Computed values

Ti3Cu2 (I4/mmm, tetragonal) / DFT (r2SCAN) (remark: doubtful) / bare c-axis plasma frequency ωp,c 2.989 eV
ScRh2Ni (P4/mmm, tetragonal), on the lattice of ScRh2Pt / DFT (r2SCAN) / bare c-axis plasma frequency ωp,c 5.002 eV / ρ × λ (directional average) 8.661 10⁻¹⁶ Ω m² / basal-plane ρλ 8.523 10⁻¹⁶ Ω m² / bulk resistivity × MFP, c direction 8.950 10⁻¹⁶ Ω m²